Pd(NO3)2 (P21/c) | r²SCAN+rVV10 | vib. free energy (50 K) 106 meV per atom | vib. free energy (100 K) 104 meV per atom | vib. free energy (200 K) 95 meV per atom | vib. free energy (298 K) 80 meV per atom | vib. free energy (600 K) 5 meV per atom | vib. free energy (1000 K) -143 meV per atom
CoPrSi (P4/nmm, #129) | r²SCAN+rVV10 | vib. free energy (50 K) 39 meV per atom | vib. free energy (100 K) 36 meV per atom | vib. free energy (200 K) 20 meV per atom | vib. free energy (298 K) -5 meV per atom | vib. free energy (600 K) -125 meV per atom | vib. free energy (1000 K) -343 meV per atom
Cu3Y3Sb4 (I-43d, #220) | r²SCAN | vib. free energy (50 K) 24 meV per atom | vib. free energy (100 K) 19 meV per atom | vib. free energy (200 K) -3 meV per atom | vib. free energy (298 K) -37 meV per atom | vib. free energy (600 K) -185 meV per atom | vib. free energy (1000 K) -442 meV per atom
VCu3O6 (Cmc2_1, #36) | r²SCAN | vib. free energy (50 K) 68 meV per atom | vib. free energy (100 K) 66 meV per atom | vib. free energy (200 K) 56 meV per atom | vib. free energy (298 K) 38 meV per atom | vib. free energy (600 K) -53 meV per atom | vib. free energy (1000 K) -228 meV per atom
Al3Mn4 (C2/m, #12) | r²SCAN | vib. free energy (50 K) 39 meV per atom | vib. free energy (100 K) 37 meV per atom | vib. free energy (200 K) 24 meV per atom | vib. free energy (298 K) 0.0 meV per atom | vib. free energy (600 K) -113 meV per atom | vib. free energy (1000 K) -323 meV per atom
LaHO (P4/nmm, #129) | r²SCAN | vib. free energy (50 K) 83 meV per atom | vib. free energy (100 K) 81 meV per atom | vib. free energy (200 K) 71 meV per atom | vib. free energy (298 K) 55 meV per atom | vib. free energy (600 K) -28 meV per atom | vib. free energy (1000 K) -190 meV per atom
Pt2KS3 (R-3m, #166) | r²SCAN | vib. free energy (50 K) 38 meV per atom | vib. free energy (100 K) 33 meV per atom | vib. free energy (200 K) 15 meV per atom | vib. free energy (298 K) -13 meV per atom | vib. free energy (600 K) -141 meV per atom | vib. free energy (1000 K) -370 meV per atom
boron carbide (B13C2) | r²SCAN | vib. free energy (50 K) 129 meV per atom | vib. free energy (100 K) 129 meV per atom | vib. free energy (200 K) 128 meV per atom | vib. free energy (298 K) 123 meV per atom | vib. free energy (600 K) 87 meV per atom | vib. free energy (1000 K) -7 meV per atom